Calculated properties

According to DFT-PBEsol, CsLi2F3 in No. 139 has a volume of the unit cell of 159.5 Å³ and a number of formula units Z of 2. According to DFT-PBEsol, Mg2ZrTiPd4Bi4 in No. 82 has a unit cell volume of 522.0 Å³, a number of formula units Z of 2 and a volume per atom of 21.75 Å³. According to MACE-MPA-0 (machine-learned potential), Sc2RuZn2 in No. 139 has a unit cell volume of 169.3 Å³, a number of formula units Z of 2 and a volume per atom of 16.93 Å³. According to r2SCAN+rVV10, Ni2Se in R-3m has a unit cell volume (hexagonal axes) of 271.6 Å³ and a number of formula units Z of 6. At the DFT-r2SCAN level, Cs2AuInF6 in No. 225 shows a conventional cell volume of 760.8 Å³, a number of formula units Z of 4 and a volume per atom of 19.02 Å³. At the DFT-PBEsol level, Nb3IrPdIn3 in P-6 shows a unit cell volume of 144.9 Å³ and a number of atoms in the cell of 8. According to DFT-r2SCAN, La2FeSb4 in P-421m has a unit cell volume of 401.0 Å³ and a number of formula units Z of 2. At the TM level, CsRbLa2O4 in No. 187 shows a conventional cell volume of 161.8 Å³ and a number of atoms in the cell of 8. According to HSE06+D3, Zr2TiSe3H3I3 in No. 8 has a conventional cell volume (24 atoms) of 477.6 Å³ and a volume per atom of 19.90 Å³. At the DFT-PBEsol level, SnGe3S4 in No. 12 shows a unit cell volume of 322.1 Å³ and a number of formula units Z of 2. According to DFT-r2SCAN, LiNbO3-type FeGaO3 in No. 161 has a cell volume (hexagonal axes) of 295.5 Å³ and a number of formula units Z of 6. According to r2SCAN+rVV10, K2WSe4 in No. 62 has a volume of the unit cell of 862.7 Å³ and a number of atoms in the cell of 28. At the r2SCAN+rVV10 level, AuSn2SiAs3 in No. 7 shows a cell volume (70 atoms) of 1616 Å³. At the PW91 level, KLaSn2Se6 in No. 123 shows a volume of the unit cell of 309.2 Å³, a number of atoms in the cell of 10 and a volume per atom of 30.92 Å³. At the SevenNet-0 (machine-learned potential) level, YSc2InAs in No. 123 shows a unit cell volume of 137.6 Å³ and a number of formula units Z of 1. At the DFT-r2SCAN level, WMo2Ni3Pd3 in No. 57 shows a unit-cell volume (36 atoms) of 486.4 Å³ and a volume per atom of 13.51 Å³. According to DFT-HSE06, CrNi2 in No. 62 has a conventional cell volume of 126.4 Å³ and a number of atoms in the cell of 12. According to DFT-PBEsol, In6NP2As3 in P3m1 has a conventional cell volume of 300.0 Å³, a number of formula units Z of 1 and a volume per atom of 25.00 Å³. At the DFT-r2SCAN level, Ca6CuIn3 in P21/m shows a conventional cell volume (Z = 2) of 578.8 Å³ and a volume per atom of 28.94 Å³. According to r2SCAN+D4, V7Se8 in No. 164 has a unit-cell volume (15 atoms) of 282.6 Å³ and a volume per atom of 18.84 Å³. At the r2SCAN+D3(BJ)-ATM level, SrCaAuSb in No. 119 shows a cell volume (8 atoms) of 223.6 Å³. According to DFT-r2SCAN, Y3Pd2Au3 in No. 189 has a unit cell volume of 170.0 Å³ and a number of atoms in the cell of 8. At the DFT-r2SCAN level, Tb3In5S12 in No. 11 shows a cell volume V (40 atoms) of 905.6 Å³. At the PET-OMat-S (machine-learned potential) level, MnCu2Pt2Pd4 in No. 44 shows a volume of the unit cell of 261.3 Å³ and a number of atoms in the cell of 18. According to rSCAN, CeFeGe3 in No. 107 has a unit cell volume (10 atoms) of 178.9 Å³. At the PBEsol+D3(BJ) level, Rb2In2As2O in No. 12 shows a unit-cell volume (Z = 2) of 356.2 Å³. According to DFT-PBEsol, La2Y2Sn2O in No. 139 has a volume of the unit cell (Z = 2) of 363.0 Å³ and a volume per atom of 25.93 Å³. At the r2SCAN+rVV10 level, Cs3Li2Au3Se4 in P2/m shows a conventional cell volume (Z = 1) of 376.3 Å³ and a volume per atom of 31.36 Å³. According to DFT (LDA), BaPtGa in P-6m2 has a conventional cell volume of 74.69 Å³, a number of formula units Z of 1 and a volume per atom of 24.90 Å³. According to rev-vdW-DF2, La2GeBr2 in No. 164 has a unit-cell volume (5 atoms) of 165.5 Å³ and a volume per atom of 33.09 Å³. At the r2SCAN+rVV10 level, MnV3Se8 in P-3m1 shows a unit-cell volume of 247.3 Å³, a number of atoms in the cell of 12 and a volume per atom of 20.61 Å³. At the r2SCAN+rVV10 level, CuPtMo2S6 in No. 149 shows a volume of the conventional unit cell of 1066 Å³ and a number of formula units Z of 6.